Task: estimate the HSE06 hybrid DFT result for BaIrSiO$_{6}$ (space group P312, no. 149).
Answer: lowest optical phonon at the zone centre (negative if imaginary) 87.72 cm⁻¹

Task: estimate the DFT (PBEsol) result for Nb$_{2}$Ti$_{2}$CN$_{3}$ (space group Pm, no. 6).
Answer: lowest optical phonon at the zone centre (negative if imaginary) 188.7 cm⁻¹, electron-phonon coupling constant λ 0.691 and electrons' mean free path at 300 K 2.264 nm

Task: estimate the SevenNet-0 (machine-learned potential) result for BaIrRhO$_{6}$ (space group P312, no. 149) (ε_[0001] = +1%, uniaxial).
Answer: lowest optical phonon at the zone centre (negative if imaginary) 80.11 cm⁻¹

Task: estimate the r2SCAN meta-GGA result for BaHfBi$_{2}$ (space group R$\bar{3}$m, no. 166) ((0001) biaxial strain, ε = -2%).
Answer: lowest optical phonon at the zone centre (negative if imaginary) 72.32 cm⁻¹

Task: estimate the MACE-MPA-0 (machine-learned potential) result for strontium stannate (space group Cmcm, no. 63).
Answer: lowest optical phonon at the zone centre (negative if imaginary) 84.53 cm⁻¹

Task: estimate the r2SCAN meta-GGA result for SrFeCoSi$_{2}$ (space group I$\bar{4}$m2, no. 119) ((001) biaxial strain, ε = +2.25%).
Answer: lowest optical phonon at the zone centre (negative if imaginary) 145.1 cm⁻¹

Task: estimate the r2SCAN meta-GGA result for CaAl$_{4}$As$_{4}$Se (space group R3m, no. 160).
Answer: lowest optical phonon at the zone centre (negative if imaginary) -25.03 cm⁻¹, mean electronic relative permittivity 7.487 and long-wavelength refractive index (mean over directions) 2.736

Task: estimate the rVV10 result for GeSc$_{2}$Te$_{4}$ (space group R$\bar{3}$m, no. 166) ((0001) biaxial strain, ε = +0.5%).
Answer: lowest optical phonon at the zone centre (negative if imaginary) 41.16 cm⁻¹

Q: What does MACE-MPA-0+D3(BJ) (machine-learned potential) give for Au2BrI (space group P42cm)?
A: The lowest optical phonon at the zone centre (negative if imaginary) is 13.85 cm⁻¹.

Q: What does rVV10 give for Zr$_{2}$VSe$_{3}$Te$_{3}$ (space group P3m1, no. 156)?
A: The lowest optical phonon at the zone centre (negative if imaginary) is 21.41 cm⁻¹.

Task: estimate the PET-MAD-S 1.6 (machine-learned potential) result for Zr$_{2}$PdZn (space group Fm$\bar{3}$m, no. 225).
Answer: lowest optical phonon at the zone centre (negative if imaginary) 70.79 cm⁻¹

Q: What does DFT (PBEsol) give for SnHf$_{3}$O$_{8}$ (space group Immm, no. 71)?
A: The lowest optical phonon at the zone centre (negative if imaginary) is 56.09 cm⁻¹.

Task: estimate the MACE-MPA-0 (machine-learned potential) result for double perovskite Ba$_{2}$HoSbO$_{6}$ (remark: not the ground state).
Answer: lowest optical phonon at the zone centre (negative if imaginary) 21.54 cm⁻¹

Task: estimate the DFT (PBEsol) result for defect chalcopyrite cadmium gallium telluride.
Answer: lowest optical phonon at the zone centre (negative if imaginary) 49.92 cm⁻¹, mean lattice thermal conductivity at 300 K 2.697 W/(m K), lattice thermal conductivity across the c axis at 300 K 2.512 W/(m K), lattice thermal conductivity along the c axis at 300 K 3.066 W/(m K) and mean lattice thermal conductivity at 300 K with a single isotope of each element 2.735 W/(m K)

Q: What does r²SCAN+D3(BJ) give for SnSSe (space group P6$_{3}$mc, no. 186)?
A: The lowest optical phonon at the zone centre (negative if imaginary) is 25.02 cm⁻¹.

Task: estimate the HSE06 hybrid DFT result for KScCdF$_{6}$ (space group P312, no. 149).
Answer: lowest optical phonon at the zone centre (negative if imaginary) 74.02 cm⁻¹